First-principles data

| compound | space group | theory | result |
|---|---|---|---|
| PdO2 | R-3m | r2SCAN+rVV10 | nearest neighbours (Pd–O) 2.01 Å |
| Ba5Sr2Au | Cmc21 | r2SCAN meta-GGA | nearest neighbours (Sr–Au) 3.40 Å; nearest neighbours (Ba–Au) 3.42 Å; nearest neighbours (Ba–Ba) 4.17 Å |
| NiB2S4O16 | C2/c | r2SCAN+U | nearest neighbours (S–O) 1.42 Å; nearest neighbours (B–O) 1.45 Å; nearest neighbours (Ni–O) 2.02 Å |
| Y2WCrC3 | Cm | r2SCAN meta-GGA | nearest neighbours (Cr–C) 1.93 Å; nearest neighbours (W–C) 2.02 Å; nearest neighbours (Y–C) 2.46 Å |
| CoBO3 | R-3c | r2SCAN meta-GGA | nearest neighbours (B–O) 1.37 Å; nearest neighbours (Co–O) 1.92 Å |
| LiCuPaTe3 | Cmcm | r2SCAN+rVV10 | nearest neighbours (Cu–Te) 2.61 Å; nearest neighbours (Li–Te) 2.89 Å; nearest neighbours (Pa–Te) 3.06 Å |
| Fe9Al15O32 | C2 | r2SCAN+U | nearest neighbours (Al–O) 1.90 Å; nearest neighbours (Fe–O) 1.97 Å |
| Y5PdAu4 | P4/mmm | r2SCAN meta-GGA | nearest neighbours (Y–Pd) 3.05 Å; nearest neighbours (Y–Au) 3.09 Å |
| Ba2MgTe3O12 | R-3m | r2SCAN meta-GGA | nearest neighbours (Te–O) 1.85 Å; nearest neighbours (Mg–O) 2.04 Å; nearest neighbours (Ba–O) 2.79 Å |
| Cs3SrCd2F9 | P-3m1 | r2SCAN meta-GGA | nearest neighbours (Cd–F) 2.22 Å; nearest neighbours (Sr–F) 2.38 Å; nearest neighbours (Cs–F) 3.19 Å |
| CaSnF6 | R-3 | r2SCAN meta-GGA | nearest neighbours (Sn–F) 1.97 Å; nearest neighbours (Ca–F) 2.25 Å |
| MgIrBi | F-43m | r2SCAN meta-GGA | nearest neighbours (Ir–Bi) 2.77 Å; nearest neighbours (Mg–Ir) 2.77 Å |
| CsMnP | P4/nmm | r2SCAN+rVV10 | nearest neighbours (Mn–P) 2.49 Å; nearest neighbours (Cs–P) 3.47 Å |
| YMgAl4 | P-3m1 | r2SCAN meta-GGA | nearest neighbours (Al–Al) 2.69 Å; nearest neighbours (Mg–Al) 3.09 Å; nearest neighbours (Y–Al) 3.19 Å |
| Li4NiSbO6 | C2 | r2SCAN+U | nearest neighbours (Ni–O) 1.88 Å; nearest neighbours (Sb–O) 1.97 Å; nearest neighbours (Li–O) 2.02 Å |
| Y2CoSi | P21/m | r2SCAN meta-GGA | nearest neighbours (Co–Si) 2.51 Å; nearest neighbours (Y–Co) 2.88 Å |
| C27H27NO4 | P1 | r2SCAN+rVV10 | nearest neighbours (H–O) 0.98 Å; nearest neighbours (H–N) 1.01 Å; nearest neighbours (C–H) 1.08 Å; nearest neighbours (C–O) 1.21 Å; nearest neighbours (C–C) 1.39 Å |
| C14H6N4O7 | P21 | r2SCAN+rVV10 | nearest neighbours (C–H) 1.08 Å; nearest neighbours (C–O) 1.21 Å; nearest neighbours (O–N) 1.22 Å; nearest neighbours (C–N) 1.32 Å; nearest neighbours (C–C) 1.36 Å |
| Sr6Pd2PtN | P21/c | r2SCAN meta-GGA | nearest neighbours (Sr–N) 2.60 Å; nearest neighbours (Sr–Pt) 2.98 Å; nearest neighbours (Sr–Pd) 3.07 Å |
| K2LaBiS4 | P2/m | r2SCAN+rVV10 | nearest neighbours (Bi–S) 2.85 Å; nearest neighbours (La–S) 2.89 Å; nearest neighbours (K–S) 3.18 Å |
| Ni4Rh7Ir | P-1 | r2SCAN meta-GGA | nearest neighbours (Ni–Rh) 2.57 Å; nearest neighbours (Rh–Rh) 2.57 Å; nearest neighbours (Ni–Ir) 2.63 Å |
| RbCaBrCl2 | P4mm | r2SCAN+rVV10 | nearest neighbours (Ca–Cl) 2.67 Å; nearest neighbours (Ca–Br) 2.82 Å; nearest neighbours (Rb–Cl) 3.58 Å |
| Rb2CoAuO4 | Amm2 | r2SCAN+U | nearest neighbours (Co–O) 1.83 Å; nearest neighbours (Au–O) 2.00 Å; nearest neighbours (Rb–O) 2.78 Å |
| BaZn3(BO3)2F2 | P-3 | r2SCAN meta-GGA | nearest neighbours (B–O) 1.38 Å; nearest neighbours (Zn–O) 1.93 Å; nearest neighbours (Zn–F) 1.98 Å; nearest neighbours (Ba–F) 2.83 Å |
| MgSiB | R3m | r2SCAN meta-GGA | nearest neighbours (Si–B) 2.01 Å; nearest neighbours (Mg–B) 2.49 Å |
| CaY3Mn4O12 | Pm | r2SCAN+U | nearest neighbours (Mn–O) 1.91 Å; nearest neighbours (Y–O) 2.25 Å; nearest neighbours (Ca–O) 2.30 Å |
| Cu2AuGa | P4/mmm | r2SCAN meta-GGA | nearest neighbours (Cu–Au) 2.69 Å; nearest neighbours (Cu–Ga) 2.69 Å |
| Ag2MnF6 | P-3 | r2SCAN+U | nearest neighbours (Mn–F) 1.82 Å; nearest neighbours (Ag–F) 2.39 Å |
| TmCo2Si2 | I4/mmm | r2SCAN meta-GGA | nearest neighbours (Co–Si) 2.24 Å; nearest neighbours (Tm–Si) 2.97 Å |
| CsAsBrF3 | P-1 | r2SCAN meta-GGA | nearest neighbours (As–F) 1.76 Å; nearest neighbours (As–Br) 3.04 Å; nearest neighbours (Cs–F) 3.11 Å |
| Ba4SiSeI2 | P2/m | r2SCAN+rVV10 | nearest neighbours (Ba–Si) 3.19 Å; nearest neighbours (Ba–Se) 3.30 Å; nearest neighbours (Ba–I) 3.63 Å |
| LaAg3Au | P21/m | r2SCAN meta-GGA | nearest neighbours (Ag–Au) 2.77 Å; nearest neighbours (Ag–Ag) 2.78 Å; nearest neighbours (La–Au) 3.16 Å |